DFT results

Be1 Hg2 Te3 (No. 36) was studied in r2SCAN meta-GGA, where its shear modulus equals 20 GPa and its Young modulus equals 52 GPa. Within r²SCAN+rVV10, ordered ZnBr<sub>0.5</sub>Cl<sub>1.5</sub> (No. 25) is found to have a shear modulus of 10.6 GPa, a Young modulus of 27.2 GPa, a Poisson's ratio (μ) of 0.28, a ρ<sub>calc</sub> of 3.56 g/cc, a bulk modulus B of 18.8 GPa and a universal elastic anisotropy index of 2.9. Within r2SCAN meta-GGA, K2 O8 Rb1 Tb1 V2 (No. 164) is found to have a shear modulus of 29.6 GPa, a Young modulus of 74.3 GPa, a Poisson's ratio (μ) of 0.26, a ρ<sub>calc</sub> of 3.91 g/cc, a bulk modulus B of 49.4 GPa and a universal elastic anisotropy index of 0.88. Ga2 Mg4 Zn1 (No. 166) was studied in r2SCAN meta-GGA, where its shear modulus equals 15.8 GPa, its Young modulus equals 42.9 GPa, its Poisson's ratio (μ) equals 0.36, its ρ<sub>calc</sub> equals 3.62 g/cc, its bulk modulus B equals 49.5 GPa and its universal elastic anisotropy index equals 6.6. Cr2 O9 S2 (No. 15) was studied in r²SCAN+U, where its shear modulus equals 47 GPa and its Young modulus equals 117 GPa. Within r²SCAN+rVV10, Ta3S2 (I4/mmm) is found to have a shear modulus of 63.6 GPa, a Young modulus of 151 GPa, a Poisson's ratio (μ) of 0.19, a ρ<sub>calc</sub> of 11.6 g/cc, a bulk modulus B of 47.0 GPa and a universal elastic anisotropy index of 5.0. Within r2SCAN meta-GGA, Ba2ZnMoO6 (R-3m) is found to have a shear modulus of 56 GPa and a Young modulus of 145 GPa. Within r²SCAN+rVV10, Al2 Mg2 Se5 (No. 164) is found to have a shear modulus of 22.4 GPa, a Young modulus of 56.7 GPa, a Poisson's ratio (μ) of 0.27, a ρ<sub>calc</sub> of 3.97 g/cc, a bulk modulus B of 37.5 GPa and a universal elastic anisotropy index of 1.3. Within r2SCAN meta-GGA, Ag4 Ca3 I10 (No. 2) is found to have a shear modulus of 5 GPa and a Young modulus of 13 GPa. Within r²SCAN+U, Mg1 O3 V2 (No. 139) is found to have a shear modulus of 110 GPa and a Young modulus of 274 GPa. Within r2SCAN meta-GGA, C1 Nb1 Sc1 (No. 59) is found to have a shear modulus of 82.5 GPa, a Young modulus of 203 GPa, a Poisson's ratio (μ) of 0.23, a ρ<sub>calc</sub> of 5.29 g/cc, a bulk modulus B of 112 GPa and a universal elastic anisotropy index of 1.6. Within r2SCAN meta-GGA, Ni7 P2 Ta1 (No. 139) is found to have a shear modulus of 67.5 GPa, a Young modulus of 183 GPa, a Poisson's ratio (μ) of 0.36, a ρ<sub>calc</sub> of 9.16 g/cc, a bulk modulus B of 215 GPa and a universal elastic anisotropy index of 0.62.